Simulation summary

- Ru2Ge3 (Pbcn), B replacing Ge (B_Ge), 8d site (0.17, 0.07, 0.59), growth conditions most favorable to the defect: r²SCAN with HSE06 band edges formation energy with the Fermi level at midgap 1.22 eV